Compound; Space group; Theory; Zero-point energy (r2SCAN) [meV per atom]; Maximum phonon wavenumber at the r2SCAN level [cm-1]; Softest cell-doubling zone-boundary phonon in r2SCAN (imaginary frequencies given as negative) [cm-1]; First phonon band gap edge ratio from r2SCAN (upper/lower, 1 when there is no gap); r2SCAN harmonic volumetric specific heat at 298 K [MJ/(m³·K)]
Mn5O8; C2/m; harmonic phonons (r²SCAN, with PBEsol+U's Born charges); 73.7; 705; 57; 1; 2.934